With DFT (r2SCAN), we obtain for the strontium rhodium arsenide Sr$_{3}$Rh$_{6}$As$_{5}$ (space group Pmmn, No. 59) a Bader partial charge averaged over Sr sites of 1.37 e, a Bader partial charge averaged over Rh sites of -0.38 e and a Bader partial charge averaged over As sites of -0.37 e.
Calculations on AlGa$_{2}$N$_{2}$P (space group P3m1, No. 156) with SCAN yield a D(E) averaged from about 0.2 eV below to about 0.2 eV above E$_{F}$ of 0.058 states/eV per atom.